First-principles data

TlAuUSe3 (Cmcm) by r2SCAN+rVV10 shifted to the HSE06 gap -> static index of refraction (electronic only) 2.88, electronic part of the relative permittivity (εel) 8.29, 589 nm refractive index 3.39, long-wavelength birefringence 0.181, birefringence at a wavelength of 589 nm 0.518, photon energy at which the direct absorption coefficient reaches 1 μm⁻¹ 2.05 eV
BaYTl2 (P4/mmm) by r²SCAN -> ρ × λ (worst axis) 34.2 ×10⁻¹⁶ Ω m²
BrF4·2HF (Pc) by r2SCAN+rVV10 shifted to the HSE06 gap -> theoretical absorption onset energy minus bandgap 0.13 eV, photon energy at which the direct absorption coefficient reaches 10 μm⁻¹ 4.46 eV, coefficient of direct absorption for 589 nm light 0.00 per μm, photovoltaic efficiency limit of a 0.5 μm film from direct optical transitions 1.9 %
V4Rh3Ir2 (C2/m) by r²SCAN -> V 3d projected DOS at the Fermi level (states/eV per V atom) 1.04, Rh 4d projected DOS at the Fermi level (states/eV per Rh atom) 0.44, Ir 5d projected DOS at the Fermi level (states/eV per Ir atom) 0.37